BiRu2Y5 [I4/mcm, #140] | r2SCAN, for the best-conducting or the mean polarisation (remark: above a zero of ε1 at 1.15 eV that is too damped to count) | energy of the lowest plasmon for the best-conducting or the mean polarisation: 12.17 eV
SnCu4Mg [F-43m, #216] | r2SCAN, for the best-conducting or the mean polarisation (remark: above a zero of ε1 at 0.58 eV that is too damped to count) | energy of the lowest plasmon for the best-conducting or the mean polarisation: 13.67 eV
CuPd2Sr3 [P-3m1, #164] | r2SCAN, for the best-conducting or the mean polarisation (remark: above a zero of ε1 at 0.99 eV that is too damped to count) | energy of the lowest plasmon for the best-conducting or the mean polarisation: 9.75 eV
orthorhombic perovskite RhSrO3 | r2SCAN, for the best-conducting or the mean polarisation | energy of the lowest plasmon for the best-conducting or the mean polarisation: 0.87 eV